LiO2Sc in I41/amd, no. 141, lithium vacancy (VLi), in the growth that favours it most | r2SCAN with HSE06 band edges | E_form (E_F at midgap) 0.07 eV
cubic SZn, copper-on-zinc substitution (CuZn), in the growth that favours it most | r2SCAN with HSE06 band edges (remark: further charges may be stable) | E_form (E_F at midgap) 0.08 eV
S3SeZn4 in P-43m, no. 215, nitrogen-on-sulfur substitution (NS), in the growth that favours it most | r2SCAN with HSE06 band edges | E_form (E_F at midgap) 1.56 eV
niocalite (Ca7FNbO17Si4), calcium vacancy (VCa), site 2a at 0 0.12 0, in the growth that favours it most | r2SCAN with HSE06 band edges | E_form (E_F at midgap) 1.12 eV
Ba2O5Y2 in C2/m, no. 12, fluorine-on-oxygen substitution (FO), site 2a at 0 0 0, in the growth that favours it most | r2SCAN with HSE06 band edges (remark: further charges may be stable) | E_form (E_F at midgap) -1.02 eV
CF2Sc2 in P-3m1, no. 164, carbon self-interstitial (C_i), in the growth that favours it most | r2SCAN+rVV10 with HSE06 band edges | E_form (E_F at midgap) 2.54 eV
CdCsSe3Y in Cmcm, no. 63, yttrium-on-cadmium antisite (YCd), in the growth that favours it most | r2SCAN+rVV10 with HSE06 band edges (remark: further charges may be stable) | E_form (E_F at midgap) 1.50 eV
rhombohedral Al4C3, carbon-on-aluminum antisite (CAl), site 6c at 0 0 0.13, in the growth that favours it most | r2SCAN with HSE06 band edges | E_form (E_F at midgap) 3.88 eV